First-principles data

Compound, Method, Remark, ion-relaxed inverse interfacial capacitance Ci⁻¹ [m²/F], Extra SiO₂-equivalent thickness with electronic and lattice screening [Å]
P42/nmc HfO2(001) on P63mc MoN(10-10), r2SCAN+rVV10, an idealized interface; this method failed its lab check, -0.7, -0.2